Crystal; Space group; Method; Result
K2Se6Sn2Zn; P4/ncc; r²SCAN+rVV10; "electron large-polaron effective mass 0.692 m0; hole large-polaron effective mass 1.498 m0; Fröhlich αe 1.29; binding energy of the large electron polaron 28.6 meV; Fröhlich hole–LO-phonon coupling constant α 1.85; binding energy of the large hole polaron 41.2 meV"
AlAsSe2Zn2; Imm2; r²SCAN+rVV10; "electron large-polaron effective mass 0.139 m0; Fröhlich αe 0.30; binding energy of the large electron polaron 10.3 meV; mode-averaged longitudinal polar-optical phonon energy 34 meV"
inverse perovskite BaH3Li; -; r²SCAN, with polar phonons by Feynman's polaron; "electron large-polaron effective mass 0.513 m0; hole large-polaron effective mass 0.510 m0"
Be5Br4Sb2; P31m; r²SCAN+rVV10, with polar phonons by Feynman's polaron; electron large-polaron effective mass 0.576 m0
Be2BrF3; P21; r²SCAN, with polar phonons by Feynman's polaron; electron large-polaron effective mass 0.704 m0
Al2C2Mg; P6_3/mmc; r²SCAN, with polar phonons by Feynman's polaron; "electron large-polaron effective mass 0.350 m0; hole large-polaron effective mass 0.635 m0"
B4 MgSe; -; r²SCAN+rVV10; "electron large-polaron effective mass 0.243 m0; Fröhlich αe 0.71; binding energy of the large electron polaron 30.7 meV; Fröhlich hole–LO-phonon coupling constant α 1.68; binding energy of the large hole polaron 73.6 meV; mode-averaged longitudinal polar-optical phonon energy 43 meV"
Zn3TeO6; R3; r²SCAN, with polar phonons by Feynman's polaron; electron large-polaron effective mass 0.336 m0
F4Sn; R3m; r²SCAN, with polar phonons by Feynman's polaron; electron large-polaron effective mass 0.843 m0
FrGeCl3; R3m; r²SCAN+rVV10; "electron large-polaron effective mass 1.207 m0; hole large-polaron effective mass 0.388 m0; Fröhlich αe 3.14; binding energy of the large electron polaron 78.3 meV; Fröhlich hole–LO-phonon coupling constant α 2.04; binding energy of the large hole polaron 49.9 meV"
CuNaSe; P4/nmm; r²SCAN, with polar phonons by Feynman's polaron; "electron large-polaron effective mass 0.132 m0; hole large-polaron effective mass 0.905 m0"
CaAl2C2; P-3m1; r²SCAN, with polar phonons by Feynman's polaron; "electron large-polaron effective mass 0.453 m0; hole large-polaron effective mass 0.887 m0"
BaCaP2Zn; Cmc2_1; r²SCAN, with polar phonons by Feynman's polaron; electron large-polaron effective mass 0.391 m0
LiBeP; P4/nmm; r²SCAN, with polar phonons by Feynman's polaron; "electron large-polaron effective mass 0.369 m0; hole large-polaron effective mass 0.439 m0"
NaTlF4; I41/amd; r²SCAN, with polar phonons by Feynman's polaron; electron large-polaron effective mass 0.914 m0
AgAl2AsSe2; I-4m2; r²SCAN+rVV10; "electron large-polaron effective mass 0.205 m0; hole large-polaron effective mass 0.976 m0; Fröhlich αe 0.31; binding energy of the large electron polaron 11.5 meV; Fröhlich hole–LO-phonon coupling constant α 0.64; binding energy of the large hole polaron 24.0 meV"